First-principles data

Crystal & Symmetry & Functional & Conduction-band density-of-states effective mass [m₀] & Conduction band effective density of states N$_{c}$ at 300 K [cm⁻³] & E(next same-spin CB) − E(lowest CB) [eV] & Energy of the opposite-spin conduction band minimum above the CBM [eV] & Effective mass of a hole (m*$_{h}$) [m₀] & Effective hole mass for density of states calculations [m₀] \\
\hline
KMnRhCl6 & P312 & r2SCAN+U+rVV10 & 8.6 & 6.3e+20 & 0.05 & 0.00 & 9.1 & 8.8 \\